SnY₄AsTe₂ in #10 by r²SCAN+rVV10 → Im ε_inter at ħω = 0.5 eV 2.1, Im ε_inter at ħω = 0.75 eV 2.1, Im ε_inter at ħω = 1 eV 3.0, Im ε_inter at ħω = 1.25 eV 6.2, Im ε_inter at ħω = 1.5 eV 8.4, Im ε_inter at ħω = 2 eV 8.8
WAl6Ge in Pm-3 by DFT-r2SCAN → Im ε_inter at ħω = 0.5 eV 12, Im ε_inter at ħω = 0.75 eV 16, Im ε_inter at ħω = 1 eV 17, Im ε_inter at ħω = 1.25 eV 33, Im ε_inter at ħω = 1.5 eV 45, Im ε_inter at ħω = 2 eV 29
La8MgZn2 in C2/m by DFT-r2SCAN → Im ε_inter at ħω = 0.5 eV 97, Im ε_inter at ħω = 0.75 eV 62, Im ε_inter at ħω = 1 eV 53, Im ε_inter at ħω = 1.25 eV 44, Im ε_inter at ħω = 1.5 eV 34, Im ε_inter at ħω = 2 eV 23
ZrCoNi4 in F-43m by DFT-r2SCAN → Im ε_inter at ħω = 0.5 eV 95, Im ε_inter at ħω = 0.75 eV 76, Im ε_inter at ħω = 1 eV 66, Im ε_inter at ħω = 1.25 eV 46, Im ε_inter at ħω = 1.5 eV 35, Im ε_inter at ħω = 2 eV 20
In₂AuLi₈ in #166 by DFT-r2SCAN → Im ε_inter at ħω = 3 eV 3.4, Im ε_inter at ħω = 5 eV 4.1
Zn₂CuSr in #160 by DFT-r2SCAN → Im ε_inter at ħω = 0.5 eV 61, Im ε_inter at ħω = 0.75 eV 28, Im ε_inter at ħω = 1 eV 17, Im ε_inter at ħω = 1.25 eV 12, Im ε_inter at ħω = 1.5 eV 8.8, Im ε_inter at ħω = 2 eV 8.2
WV₄Ta in #216 by DFT-r2SCAN → Im ε_inter at ħω = 0.5 eV 36, Im ε_inter at ħω = 0.75 eV 47, Im ε_inter at ħω = 1 eV 34, Im ε_inter at ħω = 1.25 eV 33, Im ε_inter at ħω = 1.5 eV 38, Im ε_inter at ħω = 2 eV 42
GaNiMg₁₄ in #38 by DFT-r2SCAN → Im ε_inter at ħω = 0.5 eV 129, Im ε_inter at ħω = 0.75 eV 87, Im ε_inter at ħω = 1 eV 72, Im ε_inter at ħω = 1.25 eV 61, Im ε_inter at ħω = 1.5 eV 42, Im ε_inter at ħω = 2 eV 18
Pd₂Y₂Ge₃ in #63 by DFT-r2SCAN → Im ε_inter at ħω = 3 eV 16, Im ε_inter at ħω = 5 eV 8.4
Zn₂Pt₃Sc₃ in #193 by DFT-r2SCAN → Im ε_inter at ħω = 0.5 eV 63, Im ε_inter at ħω = 0.75 eV 54, Im ε_inter at ħω = 1 eV 47, Im ε_inter at ħω = 1.25 eV 44, Im ε_inter at ħω = 1.5 eV 32, Im ε_inter at ħω = 2 eV 15
PtSi in #63 by DFT-r2SCAN → Im ε_inter at ħω = 3 eV 16, Im ε_inter at ħω = 5 eV 11
PtMgLiGe in #216 by DFT-r2SCAN → Im ε_inter at ħω = 0.5 eV 13, Im ε_inter at ħω = 0.75 eV 20, Im ε_inter at ħω = 1 eV 11, Im ε_inter at ħω = 1.25 eV 5.3, Im ε_inter at ħω = 1.5 eV 3.5, Im ε_inter at ħω = 2 eV 2.0